## La3Co3Au (space group P21/m)
r2SCAN meta-GGA results
energy of formation: -0.18 eV/atom

## rhombohedral Bi2Se2S (space group R3m, rhombohedral)
r2SCAN+rVV10 with HSE06 band edges results
p type limit above valence band: 0.16 eV
n type limit below conduction band: -0.15 eV